Computed values

At the r2SCAN level, strontium dialuminate (SrAl<sub>4</sub>O<sub>7</sub>) (Pmn2<sub>1</sub>) (at 300 K) shows a median free path (heat carriers) of 2.2 nm, a median speed (heat carriers) of 2.1 km/s and a median lifetime (heat carriers) of 1.1 ps.
According to HSE06+D3(BJ), HfVPt2Se8 (P2/m) (no spin) (remark: doubtful: it includes the strain energy of another functional's geometry) has an energy relative to the ferromagnetic start of 884.7 meV per V atom.
According to r2SCAN with HSE06's shift, amorphous Si31Ge12Te57 (remark: a learned potential made the glass; this method failed a lab check: Tauc gap, between like materials) has a computed Tauc gap of 1.076 eV.
According to r2SCAN, GeSi64 (P-43m) has a shear modulus of 50 GPa.
At the HSE12s level, Mg6Pd2AlGa (Pmm2) (+1% uniaxial strain along [010]) shows a density of states within about 0.2 eV of the Fermi level of 0.311 states/eV per atom and a uniaxial stress, positive in tension of 0.871 GPa.
According to BLYP, δ-TaN (Fm-3m) has a lattice constant a of 4.470 Å. In experiments on TaN (Fm-3m), a = 4.336 Å (δ, fcc).
According to PBEsol, the Y-Fe-Ga compound Y<sub>2</sub>Fe<sub>2</sub>Ga (Immm) (on the lattice of Y2Ru2Ga) has a lowest optical phonon at the zone centre (negative if imaginary) of 103.3 cm⁻¹.
At the r2SCAN level, the lithium thallium neptunium sulfide Li<sub>2</sub>Tl<sub>2</sub>NpS<sub>4</sub> (C2/m) shows an energy above hull of 24 meV/atom, a cohesive energy of 3.91 eV/atom, a density of 6.21 g/cm³ and a formation energy with spin-orbit coupling of -1.256 eV/atom.
According to HSE06, W2GaC (P63/mmc) has a density of states within about 0.2 eV of the Fermi level of 0.422 states/eV per atom, a shear modulus (Hill average) of 108.5 GPa, a Young's modulus (Hill average) of 281.7 GPa, an elastic constant C11 of 348.0 GPa, an elastic constant C12 of 122.0 GPa and an elastic constant C13 of 204.5 GPa.
According to r2SCAN, the potassium copper uranium sulfide KCuUS<sub>3</sub> (Cmcm) has a quadrupole coupling size (Cu) of 3.81 MHz and a highest NQR line (Cu) of 1.94 MHz.
At the r2SCAN level, amorphous Ta<sub>0.39</sub>Si<sub>0.37</sub>Hf<sub>0.24</sub>O<sub>x</sub> (remark: a learned potential made the glass) shows a static dielectric constant of 10.166.
According to HSE06, CuCdGaS3 (Cm) has a computed band gap of 1.46 eV.
At the r2SCAN+rVV10 level, the rubidium actinium tin sulfide RbAcSnS<sub>4</sub> (P2<sub>1</sub>/m) shows an energy above hull of 14 meV/atom, a cohesive energy of 4.44 eV/atom, a density of 4.43 g/cm³ and a formation energy with spin-orbit coupling of -1.511 eV/atom.
At the r2SCAN+rVV10 with HSE06 band edges level, the HgCdTe<sub>2</sub>(100) [zincblende (110)]/cubic ZnS(110) interface shows a valence offset (film less substrate) of 1.26 eV and a conduction offset (film less substrate) of -1.71 eV.
According to r2SCAN, Yb3P6O6N8 (P-3) (at 300 K) has a median speed (heat carriers along the best direction) of 1.4 km/s and a median lifetime (heat carriers along the best direction) of 1.2 ps.
According to r2SCAN+SOC, mobile holes (h⁺) in indium aluminum nitride In<sub>3</sub>AlN<sub>4</sub> (Cm) (remark: The undoped crystal's own electrons and holes change the coefficient by 10 μV/K or more up to 10¹⁹ per cm³ at 900 K, and the second set's often at heavier doping and lower temperature too. Those values, of which some even have their sign reversed, hang on the gap, and on giving electrons and holes the same relaxation time. r2SCAN usually makes a gap too narrow. HSE06 gives these bands a gap of 1.42 eV) has a Seebeck coefficient at 900 K (doping 1e+18 per cm³) of -39 μV/K, a Seebeck coefficient at 900 K (doping 1e+19 per cm³) of 536 μV/K, a Seebeck coefficient at 900 K (doping 1e+20 per cm³) of 369 μV/K and a Seebeck coefficient at 900 K (doping 1e+21 per cm³) of 198 μV/K.
At the r2SCAN level, the Ba-Sr-Zn compound Ba<sub>4</sub>Sr<sub>5</sub>Zn<sub>2</sub> (P2/m) shows a field gradient Vzz (Zn) of -3.49 ×10²¹ V/m², a field gradient's asymmetry (Zn) of 0.03, a quadrupole coupling size (Zn) of 10.3 MHz and a highest NQR line (Zn) of 3.09 MHz.
According to r2SCAN, wurtz-stannite CdCu<sub>2</sub>SiSe<sub>4</sub> (remark: signs depend on the cell's orientation) has a Pockels coefficient (r33) of 2.33 pm/V, a Pockels coefficient (r23) of -1.37 pm/V, a Pockels coefficient (r42) of -1.08 pm/V, a Pockels coefficient (r13) of -1.05 pm/V and a Pockels coefficient (r51) of -1.02 pm/V.
At the PBEsol level, SrRuO3 (I4/mcm) (+1% uniaxial strain along [001]) (remark: without LO-TO splitting) shows a top optical phonon of 660 cm⁻¹.
At the r2SCAN level, the lead mercury neptunium oxide Pb<sub>2</sub>HgNpO<sub>8</sub> (Cmmm) shows a nearest neighbours (Np–O) of 2.01 Å, a nearest neighbours (Pb–O) of 2.16 Å and a nearest neighbours (Hg–O) of 2.22 Å.
At the r2SCAN level, the sodium lithium aluminum arsenide Na<sub>2</sub>LiAlAs<sub>2</sub> (Cmce) shows a field gradient Vzz (Li) of 0.01 ×10²¹ V/m², a field gradient's asymmetry (Li) of 0.94, a quadrupole coupling size (Li) of 0.0093 MHz, a highest NQR line (Li) of 0.0053 MHz, a field gradient Vzz (Al) of -0.17 ×10²¹ V/m² and a field gradient's asymmetry (Al) of 0.28.
At the r2SCAN level, the hafnium zirconium sulfide HfZrS (P3m1) shows an interband ε2 (0.5 eV) of 32, an interband ε2 (0.75 eV) of 30, an interband ε2 (1 eV) of 29, an interband ε2 (1.25 eV) of 25, an interband ε2 (1.5 eV) of 23 and an interband ε2 (2 eV) of 17.
According to HSE06, the complex formed by a Cl dopant on a S site and a Ti dopant on a Mo site (Cl<sub>S</sub>–Ti<sub>Mo</sub>) in molybdenite (molybdenum disulphide) (P6<sub>3</sub>/mmc) has a binding energy (positive if they attract) (Fermi level at the valence band's top) of 0.80 eV, a binding energy (positive if they attract) (Fermi level at mid-gap) of 1.43 eV, a binding energy (positive if they attract) (Fermi level at the conduction band's bottom) of 0.89 eV and a binding energy (positive if they attract) (between neutral defects) of 1.69 eV.
According to r2SCAN, the W-Co-Ni compound WCo<sub>2</sub>Ni<sub>6</sub> (C2/m) has a net moment of 0.55 μB per atom.
According to r2SCAN, a neutral O vacancy in Gd2W4O15 (P21/c) (O-rich) has a defect formation energy of 5.22 eV.
At the r2SCAN+rVV10 level, Ba2GaBi5 (I4mm) (remark: metallic, and in good metals electrons carry most of the heat) shows a longitudinal sound speed of 2.04 km/s, a transverse sound speed of 1.10 km/s, a mean sound speed of 1.23 km/s, a Debye temperature of 112 K and a minimum lattice thermal conductivity of 0.22 W/(m K).
According to r2SCAN+SOC, holes in GeSb2Te4 (R3m) (remark: The undoped crystal's own electrons and holes change the coefficient by 10 μV/K or more up to 10¹⁹ per cm³ at 300 K, up to 10²⁰ at 600 K and up to 10²⁰ at 900 K, and the second set's often at heavier doping and lower temperature too. Those values hang on the overlap, and on giving electrons and holes the same relaxation time. r2SCAN can close a real gap. HSE06 gives these bands no gap) has a Seebeck coefficient at 600 K (doping 1e+18 per cm³) of 26 μV/K, a Seebeck coefficient at 600 K (doping 1e+19 per cm³) of 37 μV/K, a Seebeck coefficient at 600 K (doping 1e+20 per cm³) of 87 μV/K and a Seebeck coefficient at 600 K (doping 1e+21 per cm³) of 39 μV/K.
At the r2SCAN level, the calcium platinum arsenide CaPtAs (P-6m2) shows a nearest neighbours (Pt–As) of 2.43 Å, a nearest neighbours (Ca–As) of 3.18 Å and a nearest neighbours (Ca–Pt) of 3.20 Å.
According to HSE06, the (-111) surface of Cu4NiSi2S7 (P1) (ending in S over Cu and S, from the bulk band edges) has a surface ionization energy of 6.94 eV.
At the r2SCAN+rVV10 level, PrICl2 (P21/m) (remark: 4f levels left out) shows an energy above hull of 0.0 meV/atom, a density of 4.87 g/cm³ and a formation energy with spin-orbit coupling of -2.393 eV/atom.
According to r2SCAN, BaGeO<sub>2</sub> (Cmcm) has an energy of formation of -2.28 eV per atom.
According to r2SCAN+rVV10, a (20-21)-oriented surface of cesium indium antimonide CsIn<sub>2</sub>Sb<sub>2</sub> (P-3m1) has a surface energy of 0.35 J/m².